formula  space group  functional  cell volume V [Å³]  number of atoms in the cell
Hf2HgN  P63/mmc  DFT (PBEsol)  129.8  8